[r²SCAN] Zr₂Ni₂Si (No. 15): average Bader volume per Zr atom = 14.3 Å^3, average Bader volume per Ni atom = 15.6 Å^3, average Bader volume per Si atom = 17.0 Å^3
[r²SCAN] NiSn₄ (No. 70): imaginary part of the interband dielectric function at 3 eV = 20, imaginary part of the interband dielectric function at 5 eV = 5.5
[r²SCAN] hafnium dodecaboride (HfB₁₂) (No. 225): bulk modulus B0 = 242 GPa
[r²SCAN] BaPd₃Zn₉ (No. 12): resistivity × MFP, worst axis = 16.3 ×10⁻¹⁶ Ω m²
[r²SCAN] SrPdZn2Si (Imm2): lightness (L*) = 82, a* (CIELAB colour) = -2, CIELAB b* = 3, metric chroma C*ab = 3
[r2SCAN + SOC] Rb₂AlHF₄ (No. 123): spin-orbit-induced spin splitting in the valence band = 0.00 meV, valence-band spin-splitting constant = 0.00 eV Å, magnitude of the conduction-band spin splitting = 0.00 meV, spin-splitting coefficient α for conduction electrons = 0.00 eV Å
[r²SCAN] InZr2Ti (P4/mmm): volume = 21.4 Å3/atom
[PBE] Mn3Sn (P63/mmc): E_f = 0.12 eV per atom